Crystal; Symmetry; Method; Conventional cell volume [Å³]; Number of atoms in the cell
Cr2CuN; Pmmn, #59; PET-OMat-S (machine-learned potential); 82.33; 8